First-principles data

crystal; symmetry; case; theory; remark; result
SrHfAu2; P4/mmm, no. 123; -; PBEsol; -; lowest zone-center optical phonon frequency (negative if imaginary) 67.65 1/cm
CaCdOS; P63mc; -; PBEsol; -; "lowest zone-center optical phonon frequency (negative if imaginary) 48.99 1/cm; mean electronic dielectric constant ε_∞ 5.171; zero-frequency electronic refractive index (directional average) 2.274; n_e − n_o -0.072"
KTe; P6_3/mmc, no. 194; -; PBEsol; -; lowest zone-center optical phonon frequency (negative if imaginary) 30.35 1/cm
CrO; P4_2/mmc, no. 131; -; PBEsol; not the ground state; lowest zone-center optical phonon frequency (negative if imaginary) 203.1 1/cm
K4Br2IClF4; Amm2, no. 38; -; SevenNet-l3i5 (machine-learned potential); -; lowest zone-center optical phonon frequency (negative if imaginary) 36.93 1/cm
Ca2CdIBr5; Cm, no. 8; uniaxially strained by -1.2% along [010]; HSE06+D3(BJ); -; lowest zone-center optical phonon frequency (negative if imaginary) 31.01 1/cm
Hf4AgGa; I422, no. 97; -; PET-MAD-S 1.6 (machine-learned potential); -; lowest zone-center optical phonon frequency (negative if imaginary) 78.18 1/cm
SnCo3Ge2; P6/mmm, no. 191; -; r2SCAN; -; lowest zone-center optical phonon frequency (negative if imaginary) 101.3 1/cm
CaLa2SiN; P4/mmm, no. 123; -; HSE06; -; lowest zone-center optical phonon frequency (negative if imaginary) 78.92 1/cm
ZrMnCoGe; F-43m, no. 216; -1.5% (001) biaxial strain; SevenNet-0 (machine-learned potential); -; lowest zone-center optical phonon frequency (negative if imaginary) 81.93 1/cm
PuCl3; P63/m; -; PBEsol; -; lowest zone-center optical phonon frequency (negative if imaginary) 52.14 1/cm
Nb2Pt; I4/mcm, no. 140; pressurized to 9 GPa; HSE06; -; lowest zone-center optical phonon frequency (negative if imaginary) 97.16 1/cm